Computed values

Calculations on Sr5In2Ga in Pbam with r2SCAN meta-GGA yield a mean Bader basin volume (Sr) of 24.8 Å³, a mean Bader basin volume (In) of 58.6 Å³ and a mean Bader basin volume (Ga) of 52.5 Å³.

With r²SCAN+U, we obtain for Ac2MgCrO6 in P21/c a mean Bader basin volume (Mg) of 4.3 Å³, a mean Bader basin volume (Cr) of 6.5 Å³, a mean Bader basin volume (Ac) of 19.7 Å³ and a mean Bader basin volume (O) of 12.1 Å³.

Calculations on LiAg2F4 in Fddd with r2SCAN meta-GGA yield a mean Bader basin volume (Li) of 2.9 Å³, a mean Bader basin volume (Ag) of 17.2 Å³ and a mean Bader basin volume (F) of 14.0 Å³.

Calculations on ZnMnTi(PO4)3 in Cc with r²SCAN+U yield a mean Bader basin volume (Zn) of 10.2 Å³, a mean Bader basin volume (Mn) of 7.6 Å³, a mean Bader basin volume (Ti) of 6.8 Å³, a mean Bader basin volume (P) of 2.8 Å³ and a mean Bader basin volume (O) of 15.1 Å³.

With r2SCAN meta-GGA, we obtain for LaMg2Ag2Sn2 in R-3m a mean Bader basin volume (La) of 25.3 Å³, a mean Bader basin volume (Mg) of 6.8 Å³, a mean Bader basin volume (Ag) of 27.1 Å³ and a mean Bader basin volume (Sn) of 34.7 Å³.

Calculations on NiSeO3 in Pnma with r²SCAN+U yield a mean Bader basin volume (Ni) of 9.1 Å³, a mean Bader basin volume (Se) of 11.5 Å³ and a mean Bader basin volume (O) of 11.5 Å³.

With r²SCAN+rVV10, we obtain for Tl3MnHf2Se6 in C2/m a mean Bader basin volume (Tl) of 30.8 Å³, a mean Bader basin volume (Mn) of 12.1 Å³, a mean Bader basin volume (Hf) of 13.2 Å³ and a mean Bader basin volume (Se) of 29.5 Å³.

Calculations on BiSnSbO6 in P312 with r2SCAN meta-GGA yield a mean Bader basin volume (Bi) of 18.2 Å³, a mean Bader basin volume (Sn) of 10.0 Å³, a mean Bader basin volume (Sb) of 9.0 Å³ and a mean Bader basin volume (O) of 14.4 Å³.

Calculations on triiron silicide in Pm-3m with r2SCAN meta-GGA yield a mean Bader basin volume (Fe) of 10.9 Å³ and a mean Bader basin volume (Si) of 13.8 Å³.

Calculations on Hf3Ti3NiSb2 in P-62m with r2SCAN meta-GGA yield a mean Bader basin volume (Hf) of 17.6 Å³, a mean Bader basin volume (Ti) of 12.7 Å³, a mean Bader basin volume (Ni) of 21.1 Å³ and a mean Bader basin volume (Sb) of 29.5 Å³.

Calculations on La5RhAu2N in Cmc21 with r2SCAN meta-GGA yield a mean Bader basin volume (La) of 25.3 Å³, a mean Bader basin volume (Rh) of 30.4 Å³, a mean Bader basin volume (Au) of 38.6 Å³ and a mean Bader basin volume (N) of 16.9 Å³.

With r²SCAN+rVV10, we obtain for Na3DyI6 in C2 a mean Bader basin volume (Na) of 10.0 Å³, a mean Bader basin volume (Dy) of 17.2 Å³ and a mean Bader basin volume (I) of 53.6 Å³.

With r2SCAN meta-GGA, we obtain for EuB4O7 in Pmn21 a mean Bader basin volume (Eu) of 17.0 Å³, a mean Bader basin volume (B) of 1.2 Å³ and a mean Bader basin volume (O) of 11.3 Å³.

With r2SCAN meta-GGA, we obtain for SrMgRu2O8 in P-3m1 a mean Bader basin volume (Sr) of 17.6 Å³, a mean Bader basin volume (Mg) of 4.7 Å³, a mean Bader basin volume (Ru) of 12.8 Å³ and a mean Bader basin volume (O) of 17.0 Å³.

Calculations on Fe2Pd6B in Fm-3m with r2SCAN meta-GGA yield a mean Bader basin volume (Fe) of 11.8 Å³, a mean Bader basin volume (Pd) of 16.1 Å³ and a mean Bader basin volume (B) of 5.3 Å³.

With r2SCAN meta-GGA, we obtain for Nb2CuSn in P4/mmm a mean Bader basin volume (Nb) of 16.3 Å³, a mean Bader basin volume (Cu) of 15.1 Å³ and a mean Bader basin volume (Sn) of 21.0 Å³.

Calculations on C4H3KN2O4 in C2/c with r²SCAN+rVV10 yield a mean Bader basin volume (K) of 20.2 Å³, a mean Bader basin volume (C) of 7.6 Å³, a mean Bader basin volume (O) of 16.2 Å³, a mean Bader basin volume (N) of 9.9 Å³ and a mean Bader basin volume (H) of 6.4 Å³.

With r2SCAN meta-GGA, we obtain for Hf2Ga2Al in C2/m a mean Bader basin volume (Hf) of 16.2 Å³, a mean Bader basin volume (Ga) of 22.1 Å³ and a mean Bader basin volume (Al) of 11.9 Å³.

With r2SCAN meta-GGA, we obtain for CaRh6SiP3 in P-6m2 a mean Bader basin volume (Ca) of 11.7 Å³, a mean Bader basin volume (Rh) of 15.3 Å³, a mean Bader basin volume (Si) of 9.2 Å³ and a mean Bader basin volume (P) of 14.3 Å³.

Calculations on NaGeCl3 in P21/c with r²SCAN+rVV10 yield a mean Bader basin volume (Na) of 9.3 Å³, a mean Bader basin volume (Ge) of 19.9 Å³ and a mean Bader basin volume (Cl) of 33.7 Å³.

With r2SCAN meta-GGA, we obtain for AgTiVO5 in C2/c a mean Bader basin volume (Ag) of 18.2 Å³, a mean Bader basin volume (Ti) of 6.9 Å³, a mean Bader basin volume (V) of 7.4 Å³ and a mean Bader basin volume (O) of 13.6 Å³.

Calculations on Sc4C2ON in I-4m2 with r2SCAN meta-GGA yield a mean Bader basin volume (Sc) of 9.0 Å³, a mean Bader basin volume (C) of 16.1 Å³, a mean Bader basin volume (O) of 12.7 Å³ and a mean Bader basin volume (N) of 14.4 Å³.

With r2SCAN meta-GGA, we obtain for Hf2CoIrAs2 in Pm a mean Bader basin volume (Hf) of 13.7 Å³, a mean Bader basin volume (Co) of 14.4 Å³, a mean Bader basin volume (Ir) of 21.9 Å³ and a mean Bader basin volume (As) of 20.5 Å³.

Calculations on BaSrPb2I8 in P2/m with r²SCAN+rVV10 yield a mean Bader basin volume (Ba) of 29.5 Å³, a mean Bader basin volume (Sr) of 20.6 Å³, a mean Bader basin volume (Pb) of 27.2 Å³ and a mean Bader basin volume (I) of 55.3 Å³.